{"compound": "HgPSeS2", "space_group": "C2/m", "system": "on the lattice of ZnPSeS2", "method": "r2SCAN+D3(BJ)", "remark": "without LO-TO splitting", "highest optical phonon frequency at Γ [1/cm]": 593}
{"compound": "C13H15Cl2NO", "space_group": "P21", "method": "r2SCAN+rVV10", "absolute value of the nuclear quadrupole coupling constant of nitrogen [MHz]": 3.40, "frequency of the uppermost N NQR line [MHz]": 2.79}